DFT results

| Formula | Space group | lab value | Method | Result |
|---|---|---|---|---|
| CeNi$_2$Sn$_2$ | I4/mmm | CeNi2Sn2 (CaBe2Ge2 type, P4/nmm): Sommerfeld coefficient = 250 mJ/(mol K²) (heat capacity) | r2SCAN | energy above hull (E$_{hull}$) 64 meV per atom; cohesive energy 4.44 eV/atom; N(E$_F$) 0.79 per eV per atom; bare electronic specific heat coefficient γ 9.30 mJ/(mol K²); crystallographic density D$_x$ 8.05 g/cm³; ΔH$_f$ (incl. SOC) -0.476 eV/atom |
| CaCuZn | C2/m | - | r2SCAN | energy above hull (E$_{hull}$) 18 meV per atom; cohesive energy 2.69 eV/atom; N(E$_F$) 0.54 per eV per atom; bare electronic specific heat coefficient γ 3.78 mJ/(mol K²); crystallographic density D$_x$ 4.82 g/cm³ |